DFT results

1. CrGe3Ti4 in I4/mcm: PET-OMat-S (machine-learned potential) cell volume (32 atoms) 486.3 Å³, volume per atom 15.20 Å³
2. K3LiO2 in Ibam: SevenNet-l3i5 (machine-learned potential) cell volume 495.6 Å³, number of atoms in the cell 24
3. Sr3PtHfTiO9 in P21/c: DFT (r2SCAN) cell volume 756.6 Å³, number of atoms in the cell 60
4. AgAlB4Cd4F26 in P-1: r2SCAN+rVV10 cell volume 446.4 Å³, number of atoms in the cell 36
5. Al2Si3Zr5 in R-3m: DFT (r2SCAN) cell volume (hexagonal axes, 30 atoms) 627.7 Å³, volume per atom 20.92 Å³
6. LiPo4Te3 in Immm: r2SCAN+rVV10 cell volume 533.1 Å³, number of atoms in the cell 16, volume per atom 33.32 Å³
7. cubic H2Ti: DFT-PBE cell volume (Z = 4) 86.49 Å³
8. Ba2MgCdPt4In2 in C222: SevenNet-0 (machine-learned potential) cell volume 485.6 Å³, number of formula units Z 2